formula	symmetry	system	method	result
TlI-type stannous sulfide	-	S(2p) photoemission peak, reference: 2H-TaS2, in space group 194	DFT (r2SCAN)	binding energy from the valence band top 161.28 eV; binding energy shift 0.47 eV; initial state part of the shift 0.50 eV; screening part of the shift -0.03 eV
GdSeCl	Pmmn, orthorhombic	-	r2SCAN+rVV10	electrons per atom (filled shells, Gd 5d) 1.7; electrons per atom (filled shells, Gd 4f) 7.1; band centre from the valence band top (filled shells, Gd 4f) -4.33 eV; electrons per atom (filled shells, Se 4p) 4.7; band centre from the valence band top (filled shells, Se 4p) -1.39 eV; electrons per atom (filled shells, Cl 3p) 5.4
Pd<sub>5</sub>Mg<sub>4</sub>Sc	P4/mmm, tetragonal	-	DFT (r2SCAN)	bulk modulus 106 GPa
gallium antimonate (GaSbO<sub>4</sub>)	C2/m, monoclinic	+0.75% shear strain between [010] and [001]	DFT (r2SCAN)	mean distance to the nearest neighbour 1.903 Å; shortest distance from Ga to its first shell of neighbours 1.819 Å; longest distance from Ga to its first shell of neighbours 2.228 Å